Calculated properties

C₁₂H₁₂Br₂N₂Zn (P1̄) by r2SCAN+rVV10 => conduction-band effective mass 6.70 m0
Pb₂Rb₂S₃ (C2/m) by r2SCAN+SOC => conduction-band effective mass 0.52 m0
SiO₂ (P6₃22) by r2SCAN => conduction-band effective mass 0.57 m0 [expt.: SiO2 (amorphous): electron mass 0.5 m_e (film, tunnelling effective mass, thermally grown thin oxide, Fowler-Nordheim tunnelling)]
RbSrMoF6 (Imma) by r2SCAN+U => conduction-band effective mass 1.30 m0
InAlBaO₄ (P6₃) by PBEsol => conduction-band effective mass 0.40 m0
ZnLiNaO₂ (P3m1) by PBEsol => conduction-band effective mass 0.27 m0
InAu₂FeO₆ (C2/c) by r2SCAN+U => conduction-band effective mass 1.50 m0
ZnAlNO (Pca21) by PBEsol+D3 => conduction-band effective mass 0.28 m0
Pb₄H₈N₂S₂ (C2/c) by r2SCAN+rVV10+SOC (remark: doubtful) => conduction-band effective mass 0.65 m0
PtNa₂C₆N₆ (P3̄1m) by r2SCAN => conduction-band effective mass 3.40 m0
C₈H₁₆CuN₈Pt (P1̄) by r2SCAN+rVV10 => conduction-band effective mass 27.00 m0
ZnCd₂MgS₄ (P3m1) by OFR2 => conduction-band effective mass 0.18 m0
LuBr₃ (R3̄) by r2SCAN+rVV10 => conduction-band effective mass 1.50 m0
CsRb2UCl6 (P21/c) by r2SCAN+U => conduction-band effective mass 0.53 m0
ordered Rb₁.₅Na₁.₅As (R3̄m) by N12-SX => conduction-band effective mass 0.11 m0
ZrLiCsCl₆ (P3̄1c) by r2SCAN+rVV10 => conduction-band effective mass 21.00 m0
Pb3CdS2Se2 (R3m) by LDA => conduction-band effective mass 0.14 m0
In2Sc3AlN6 (Pm) by PBEsol => conduction-band effective mass 0.49 m0
SrCaC₂O₆ (Pmc2₁) by r2SCAN => conduction-band effective mass 1.10 m0
In₂PrRbBr₆ (R3) by r2SCAN+rVV10 => conduction-band effective mass 2.10 m0
Y2InAlS6 (R3) by optB88-vdW => conduction-band effective mass 0.61 m0
Mg₂AsN₃ (Cmc2₁) by HLE17 => conduction-band effective mass 0.34 m0
GaIn₂As₃ (I4̄m2) by r2SCAN+rVV10 => conduction-band effective mass 0.03 m0
MnFe₃V₂P₆O₂₄ (P1) by r2SCAN+U => conduction-band effective mass 13.00 m0